Calculated properties

We ran r2SCAN meta-GGA on Pt4AlGe2Si [P2_1] and found that its formation energy is -0.70 eV per atom. We ran r2SCAN meta-GGA on LaCm2N3 [C2/m] and found that its mean Bader charge (La) is 1.77 e, its mean Bader charge (Cm) is 1.77 e and its mean Bader charge (N) is -1.77 e. When Cl on O's site in Bi4V2O11 [P-1] (site 2i at 0.02 0.76 0.49, in the growth that favours it most) is calculated with r2SCAN with HSE06 band edges (remark: further charges may be stable), the formation energy with Fermi level at valence band top (charge 0) is 2.29 eV. When Bi12SiO20 [I23] (at 300 K) is calculated with r2SCAN meta-GGA, the lattice thermal conductivity is 0.82 W/(m K), the isotopically pure lattice thermal conductivity is 0.82 W/(m K), the lattice thermal conductivity in 100 nm grains is 0.80 W/(m K), the lattice thermal diffusivity is 0.38 mm²/s, the isochoric heat capacity is 2.16 MJ/(m³ K) and the heat capacity weighted anharmonic linewidth percent of frequency is 7.2.